Simulation summary

Sr2ScRuO6 (Fm-3m); r2SCAN (remark: not the ground state); volume of the conventional unit cell (Z = 4) 512.7 Å³
HfZrWN3 (C2); SevenNet-0 (machine-learned potential); volume of the conventional unit cell (Z = 2) 136.8 Å³
Ca4CuAg3Te4F4 (I-42m); PET-MAD-S 1.6+D3(BJ) (machine-learned potential); volume of the conventional unit cell (32 atoms) 642.5 Å³
Mg3MnO4 (R-3m); r²SCAN+U; volume of the conventional unit cell (hexagonal axes) 233.3 Å³; number of atoms in the cell 24; volume per atom 9.720 Å³
ordered In0.25Ga0.75P0.25Sb0.75 (R3m); PBE; volume of the conventional unit cell (hexagonal axes, 24 atoms) 696.8 Å³
SnMgSe2 (P63mc); LDA; volume of the conventional unit cell (Z = 2) 214.5 Å³; volume per atom 26.82 Å³
AgAlSiTe4 (I-4); HSE06; volume of the conventional unit cell (14 atoms) 434.5 Å³
AuCu3-type LaSn3; PBEsol; volume of the conventional unit cell (4 atoms) 108.2 Å³
Ta6Ru7 (P-1); r2SCAN; volume of the conventional unit cell (78 atoms) 1224 Å³
Sb2TeSe2 (R3m); r²SCAN+rVV10; volume of the conventional unit cell (hexagonal axes, Z = 3) 435.5 Å³
TiNb3CN3 (P3m1); PET-MAD-S 1.6 (machine-learned potential); volume of the conventional unit cell 86.35 Å³; number of atoms in the cell 8
Cu6GaAl (P4/mmm); r2SCAN; volume of the conventional unit cell 96.64 Å³; number of formula units Z 1; volume per atom 12.08 Å³
InSbTe4 (C2/m); r²SCAN+rVV10; volume of the conventional unit cell (12 atoms) 371.9 Å³
NaScS2 (R-3m); LDA; volume of the conventional unit cell (hexagonal axes, 12 atoms) 228.2 Å³
In3AlN2As2 (R3m); PBEsol; volume of the conventional unit cell (hexagonal axes) 480.6 Å³; number of formula units Z 3
SrPdSb3 (I4mm); PET-OMat-S (machine-learned potential); volume of the conventional unit cell 277.7 Å³; number of formula units Z 2
Bi3AlSe6 (R3m); rVV10; volume of the conventional unit cell (hexagonal axes) 838.2 Å³; number of atoms in the cell 30
rock-salt InTe; r2SCAN; volume of the conventional unit cell 239.8 Å³; number of atoms in the cell 8
SrP (P-6m2); OFR2; volume of the conventional unit cell (4 atoms) 112.1 Å³; volume per atom 28.02 Å³
Co2PtPd3Ni6 (Pmm2); PBE; volume of the conventional unit cell 150.5 Å³; number of atoms in the cell 12
CdZn4Se4Te (Imm2); PBEsol; volume of the conventional unit cell 489.5 Å³; number of formula units Z 2
Ba(IO3)2·H2O (C2/c); r2SCAN; volume of the conventional unit cell (Z = 4) 719.5 Å³
ScCu4Al8 (I4/mmm); PBE; volume of the conventional unit cell (Z = 2) 390.5 Å³
Sr2WCO6 (P-1); HISS; volume of the conventional unit cell 118.4 Å³; number of atoms in the cell 10